crystal; space group; method; normalized volume derivative of the magnetic moment, (V/M)(dM/dV); bulk modulus −V(∂P/∂V) [GPa]
L21 Fe2VSi; -; r2SCAN; 3.17; 207
YSc2Ni9; R-3m; r2SCAN; 2.24; 161
Y2MnC2; C2/m; r2SCAN; 1.32; 100
FePdAgAu; P4mm; r2SCAN; 0.24; 144
Hf3Fe2Zn; P4/mmm; r2SCAN; 2.65; 133
Y2V2Ge2C; I4/mmm; r2SCAN; 1.52; 108
Hf2ZrFe9; R-3m; r2SCAN; 0.90; 160
Fe7Ir; I4/mmm; r2SCAN; 0.49; 198
YCoRh; Imma; r2SCAN; 1.10; 133
Ca3LaFe4O12; Pm; r²SCAN+U; 0.22; 173
Y2ZrZn6; P6/mmm; r2SCAN; 0.53; 83.7
Sc2Co3Si5; C2/c; r2SCAN; 3.95; 160
Mn2HfTe4; C2/m; r²SCAN+rVV10; 0.20; 46.3
Ni2MnSe4; C2/m; r2SCAN; 0.81; 64.0
Nb3CrMn2; P4/mmm; r2SCAN; 5.50; 213
Ti2AgSn; P4/mmm; r2SCAN; 0.73; 112